First-principles data

r²SCAN gives monoclinic ordered Sr<sub>0.5</sub>Ca<sub>1.5</sub>Au (C2/m) a states at the Fermi level of 0.67 per eV per atom.

r²SCAN gives hexagonal Sr<sub>2</sub>LaZn<sub>6</sub> intermetallic (P6/mmm) a states at the Fermi level of 0.83 per eV per atom.

r²SCAN predicts that tetragonal BaAuInAl<sub>2</sub> intermetallic (I4mm) has a states at the Fermi level of 0.38 per eV per atom.

r²SCAN gives BaLaIn2 (P4/mmm) a states at the Fermi level of 0.54 per eV per atom.

r²SCAN predicts that LaAu4Sn12 (Im-3) has a states at the Fermi level of 0.31 per eV per atom.

r²SCAN gives monoclinic As<sub>4</sub>Hf<sub>2</sub>NiPd<sub>3</sub>Ti (Pm) a states at the Fermi level of 0.14 per eV per atom.

r²SCAN predicts that monoclinic zinc hafnium nitride ZnHf<sub>6</sub>N<sub>3</sub> (P2<sub>1</sub>/m) has a states at the Fermi level of 0.44 per eV per atom.

r²SCAN gives tetragonal Zr<sub>3</sub>Pd<sub>2</sub>Al intermetallic (P4/mmm) a states at the Fermi level of 0.91 per eV per atom.

r²SCAN gives ScCoZn3 (P-1) a states at the Fermi level of 0.51 per eV per atom.

r²SCAN predicts that Pt5Ge2 (P4/mmm) has a states at the Fermi level of 0.13 per eV per atom.

r²SCAN predicts that trigonal hafnium niobium tin carbide HfNb<sub>3</sub>Sn<sub>2</sub>C<sub>2</sub> (P3m1) has a states at the Fermi level of 0.51 per eV per atom.

r²SCAN gives hexagonal Zr<sub>3</sub>NiPd<sub>2</sub>Zn<sub>3</sub> intermetallic (P-62m) a states at the Fermi level of 0.70 per eV per atom.

r²SCAN gives monoclinic Ti<sub>3</sub>W intermetallic (P2<sub>1</sub>/m) a states at the Fermi level of 1.42 per eV per atom.

r²SCAN gives Y2Pt6GaB (R-3m) a states at the Fermi level of 0.19 per eV per atom.

r²SCAN predicts that L10 PdZn (P4/mmm) has a states at the Fermi level of 0.29 per eV per atom.

r²SCAN predicts that orthorhombic Sc<sub>2</sub>Pd<sub>3</sub>Cu<sub>3</sub> intermetallic (Pmmm) has a states at the Fermi level of 0.56 per eV per atom.

r²SCAN predicts that orthorhombic niobium iron boride NbFe<sub>2</sub>B (Cmcm) has a states at the Fermi level of 0.62 per eV per atom.

r²SCAN predicts that Pd2IrO6 (Pnnm) has a states at the Fermi level of 0.20 per eV per atom.

r²SCAN gives tetragonal ScMg<sub>2</sub>Sn intermetallic (P4/mmm) a states at the Fermi level of 0.35 per eV per atom.

r²SCAN gives tetragonal CaZnGaAl<sub>2</sub> intermetallic (I4mm) a states at the Fermi level of 0.19 per eV per atom.

r²SCAN predicts that Cu3Zn2 (R-3m) has a states at the Fermi level of 0.27 per eV per atom.

r²SCAN gives Nb3VSe6 (P6322) a states at the Fermi level of 0.073 per eV per atom.

r²SCAN gives tetragonal MgV<sub>2</sub>Ni<sub>9</sub> intermetallic (P4/mmm) a states at the Fermi level of 0.24 per eV per atom.

r²SCAN predicts that monoclinic yttrium titanium copper nitride Y<sub>2</sub>Ti<sub>4</sub>Cu<sub>3</sub>N<sub>3</sub> (C2/c) has a states at the Fermi level of 0.65 per eV per atom.

r²SCAN predicts that Mg5NiPt6 (Immm) has a states at the Fermi level of 0.34 per eV per atom.

r²SCAN gives NbCoGa5 (P4/mmm) a states at the Fermi level of 0.42 per eV per atom.

r²SCAN predicts that orthorhombic LaMg<sub>6</sub>Zn<sub>6</sub> intermetallic (Immm) has a states at the Fermi level of 0.27 per eV per atom.

r²SCAN predicts that monoclinic La<sub>6</sub>Rh<sub>2</sub>Ir intermetallic (P2<sub>1</sub>/c) has a states at the Fermi level of 1.03 per eV per atom.

r²SCAN predicts that orthorhombic niobium manganese germanide Nb<sub>9</sub>Mn<sub>2</sub>Ge<sub>8</sub> (Pnma) has a states at the Fermi level of 0.44 per eV per atom.

r2SCAN+rVV10 gives orthorhombic strontium manganese gallium selenide Sr<sub>2</sub>MnGaSe<sub>5</sub> (Cmc2<sub>1</sub>) a states at the Fermi level of 0.37 per eV per atom.

r²SCAN gives tetragonal Zr<sub>2</sub>Pt<sub>2</sub>Zn intermetallic (P4/mbm) a states at the Fermi level of 0.60 per eV per atom.

r²SCAN gives rhombohedral hafnium tin carbide Hf<sub>2</sub>SnC (R-3m) a states at the Fermi level of 0.44 per eV per atom.